First-principles data

compound & symmetry & theory & remark & result \\
\hline
CsRbS & P42/mmc & HSE & - & volume of the unit cell 255.8 Å³; number of atoms in the cell 6; volume per atom 42.63 Å³ \\
AuAgO2 & Pmna & SCAN+rVV10 & doubtful: it relaxed to a cell whose proportions differ from the given one's by over 8% & unit cell volume 114.6 Å³; number of atoms in the cell 8 \\
V3GaC & Cmcm & GGA-PBEsol & - & unit-cell volume 236.5 Å³; number of formula units Z 4 \\
RuScY2 & Pnma, no. 62 & r²SCAN & - & volume of the conventional unit cell (16 atoms) 401.1 Å³ \\
In3Ir4Sn3 & P2/m, no. 10 & GGA-PBEsol & - & cell volume 192.8 Å³; number of formula units Z 1; volume per atom 19.28 Å³ \\
C2LiNa & Imm2, no. 44 & PET-OMat-S (machine-learned potential) & - & unit cell volume 124.9 Å³; number of formula units Z 2 \\
GaPO2S2 & P1 & WC & - & unit cell volume 110.1 Å³; number of formula units Z 1; volume per atom 18.36 Å³ \\
MgP4 & P21/c & r²SCAN & - & volume of the unit cell 196.2 Å³; number of atoms in the cell 10 \\
CdPbSe4Sn2 & Pmmm, no. 47 & LDA & - & unit cell volume 200.4 Å³; number of formula units Z 1 \\
NbZn3Pt4 & I4/mmm & r²SCAN & - & unit-cell volume (Z = 2) 239.0 Å³; volume per atom 14.94 Å³ \\
LiMgO8Os2 & Cmmm, no. 65 & r²SCAN & - & volume of the conventional unit cell 261.6 Å³; number of formula units Z 2; volume per atom 10.90 Å³ \\
GeNiSn2Sr & I4mm, no. 107 & PET-OMat-S (machine-learned potential) & - & cell volume 231.8 Å³; number of formula units Z 2 \\
Cl4FeNa3O & P21/m, no. 11 & r2SCAN+U & - & cell volume V 402.7 Å³; number of formula units Z 2; volume per atom 22.37 Å³ \\
GeSi3 & R-3m, no. 166 & BLYP & - & unit cell volume (hexagonal axes) 540.3 Å³; number of formula units Z 6 \\
LiNb2O5 & Cmmm, no. 65 & MACE-MPA-0 (machine-learned potential) & - & unit cell volume 205.1 Å³; number of formula units Z 2; volume per atom 12.82 Å³ \\
I6Li2Sn & R-3, no. 148 & HSE06+D3 & - & unit-cell volume (hexagonal axes) 953.4 Å³; number of atoms in the cell 27; volume per atom 35.31 Å³ \\
Eu2SeSnTe2 & Immm, no. 71 & GGA-PBEsol & - & cell volume 368.9 Å³; number of atoms in the cell 12 \\
CN2Zn & I-4m2, no. 119 & r2SCAN+rVV10 & - & unit-cell volume (8 atoms) 102.4 Å³ \\
Ag7In2Sn & Cm & PET-OMat-S (machine-learned potential) & - & volume of the conventional unit cell 392.0 Å³; number of formula units Z 2 \\
CdGeInS4Tl & I222, no. 23 & GGA-PBEsol & - & unit cell volume (16 atoms) 378.3 Å³; volume per atom 23.64 Å³ \\
Cd4SSeTe2 & Pmm2, no. 25 & PBE+D3 & - & unit cell volume 245.1 Å³; number of formula units Z 1 \\
GaS4Se2Ta4Te2 & Imm2, no. 44 & MS1 & - & unit cell volume (26 atoms) 595.6 Å³ \\
HgMgS2 & Pmn21, no. 31 & LDA+SOC & - & cell volume V 183.8 Å³; number of formula units Z 2 \\
Hg2S5Zn3 & R3m, no. 160 & r²SCAN & - & unit cell volume (hexagonal axes) 659.4 Å³; number of formula units Z 3; volume per atom 21.98 Å³ \\
EuIr2P2 & P3221 & r²SCAN & - & unit cell volume 273.4 Å³; number of atoms in the cell 15 \\
MgGa5 & R32 & HSE & - & volume of the unit cell (hexagonal axes) 336.5 Å³; number of atoms in the cell 18 \\
ZrWC & P3m1 & GGA-PBEsol & - & cell volume V 42.33 Å³; number of formula units Z 1 \\
F7GeTa & P21, no. 4 & r2SCAN+rVV10 & - & unit cell volume 234.7 Å³; number of atoms in the cell 18 \\
Ba3MnO4 & R-3c & PET-OMat-S (machine-learned potential) & - & cell volume V (hexagonal axes) 949.8 Å³; number of atoms in the cell 48; volume per atom 19.79 Å³ \\
YMnIr & Imma & r²SCAN & - & unit-cell volume (Z = 4) 215.8 Å³ \\
EuSi2 & P6/mmm, no. 191 & GGA-PBEsol & not the ground state & unit-cell volume 58.07 Å³; number of formula units Z 1 \\
AsGa6PSb4 & C2, no. 5 & r²SCAN & - & unit cell volume 628.3 Å³; number of atoms in the cell 24 \\